formula, space group, case, theory, remark, result
Y3Mg3IrZn2, P-62m, -, r2SCAN, -, field gradient Vzz (Zn) -2.23 ×10²¹ V/m²; field gradient's asymmetry (Zn) 0.00; quadrupole coupling size (Zn) 6.57 MHz; highest NQR line (Zn) 1.97 MHz
Sc12HfAl3, P4/mmm, -, r2SCAN, -, resistivity times mean free path along worst axis 53.9 ×10⁻¹⁶ Ω m²; spin polarisation of current 4 %
Cs3CaF7, Cm, -, r2SCAN, -, electron density of states mass 19 m_e; effective density of conduction states at 300 K 2.1e+21 per cm³; distance to the next conduction band of its spin 0.00 eV; hole mass 31 m_e; hole density of states mass 25 m_e; effective density of valence states at 300 K 3.1e+21 per cm³
AlCrW2O8, P2/c, -, r2SCAN+U, -, volume 10.3 Å³ per atom
Zr5Rh4Cu, P4/mmm, -, r2SCAN, -, bulk modulus 164 GPa
InF3, R-3c, "lithium in an interstitial position (Li_i), at the allowed chemical potentials that minimize its formation energy", r2SCAN with HSE06 band edges, further charges may be stable, formation energy with Fermi level at valence band top (charge +1) -5.32 eV
La4Bi2O9, P1, "La vacancy, site 1a at 0.05 0.68 0.36", HSE06, -, transition level above valence band (0/-3) 1.60 eV; transition level below conduction band (0/-3) 2.01 eV
Sr2Pt3CuZn4, P-4m2, -, r2SCAN, -, density 9.35 g/cm³